Calculated properties

According to r2SCAN+rVV10 with HSE06 band edges, Au(001) on HfSiO4(100) (zircon structure) has an electron barrier of 3.08 eV.
At the r2SCAN+U level, LaNiO3 (R-3c) (T/K = 300) shows a median free path (heat carriers) of 2.0 nm, a median speed (heat carriers) of 2.9 km/s and a median lifetime (heat carriers) of 0.98 ps.
According to r2SCAN+rVV10, BaSr2Ni (Cmcm) has a volume of 39.6 Å³ per atom.
According to DFT (LDA), a neutral Y vacancy in YNiCu (Pmma) (24-atom cell, from the pure elements) (remark: doubtful: it includes the strain energy of another functional's geometry) has a formation energy of 4.53 eV.
At the HSE06, corrected for spin-orbit coupling level, KSb5S8 (Pc) shows a computed least direct gap of 2.30 eV. In the lab, it shows an optical gap of 1.82 eV (crystalline).
At the DFT-r2SCAN level, BaSr3Ti4O12 (P4/mmm) shows a formation energy of -3.44 eV per atom.
At the r2SCAN+rVV10 level, F-43m InAs(110) on Fm-3m K2Se(110) shows a work of separation of 0.56 J/m², a shortest distance across of 2.68 Å and an interface dipole of 1.95 eV.
According to DFT-HSE06, a substitutionally disordered alloy of Al0.75Fe0.25BO3 (R-3c) has a computed band gap of 3.95 eV.
According to r2SCAN+rVV10, CdAl2Te2Se2 (P1) has an electron density of states mass of 0.23 m_e, an effective density of conduction states at 300 K of 2.8e+18 per cm³, a distance to the next conduction band of 0.56 eV, a hole mass of 1.0 m_e, a hole density of states mass of 2.3 m_e and an effective density of valence states at 300 K of 8.8e+19 per cm³.
According to r2SCAN+rVV10, a hole trapped by its own lattice distortion in wurtzite MgSe (P6_3mc) has a trapping energy of 0.04 eV, a level above valence band of 0.86 eV and a distortion energy of 0.82 eV.
According to DFT-PBEsol, K4Na2AsBi (P-6m2) (remark: without LO-TO splitting) has a highest zone-center phonon of 166 cm⁻¹.
At the DFT-r2SCAN level, Mn2Pd5Sb (Pbam) shows a states at the Fermi level per eV per atom of its element (Mn 3d) of 0.12, a states at the Fermi level per eV per atom of its element (Pd 4d) of 0.28, a states at the Fermi level per eV per atom of its element (Sb 5s) of 0.12 and a states at the Fermi level per eV per atom of its element (Sb 5p) of 0.47.